Calculated properties

At the r2SCAN+rVV10 level, Fe3Co2Ir (P-3m1) shows a total magnetization of 14.0 μB per formula unit.
According to PBEsol, Ge2MnO5 (P-1) (remark: not the ground state) has a total magnetization of 5.00 μB per formula unit.
According to r2SCAN, GaS2Sc (R-3m) has a total magnetization of 0.00 μB per formula unit.
At the r2SCAN level, MgScTi (P4/nmm) shows a total magnetization of 0.00 μB per formula unit.
At the PBEsol+SOC level, CdO3V (Cmcm) (remark: other calculations of this phase find no net moment) shows a total magnetization of 1.00 μB per formula unit.
According to r2SCAN+rVV10, TlCuTe2 (P4/nmm) has a total magnetization of 0.00 μB per formula unit.
According to r2SCAN+rVV10, BaGeNi2P (Pnma) has a total magnetization of 0.00 μB per formula unit.
At the r2SCAN level, NaLa10Ni2Ru8Si8O (Amm2) (remark: the magnetic order is undecided) shows a total magnetization of 0.46 μB per formula unit.
At the r2SCAN+rVV10 level, Be2Ni3Y (Cmmm) shows a total magnetization of 0.00 μB per formula unit.
At the r2SCAN level, B2 NiMn (Pm-3m) shows a total magnetization of 4.79 μB per formula unit.
According to r2SCAN, Sc2SbSe (R-3m) has a total magnetization of 0.00 μB per formula unit.
According to r2SCAN, CoFeNi6Pt6 (Cm) (remark: another spin order may be lower) has a total magnetization of 11.30 μB per formula unit.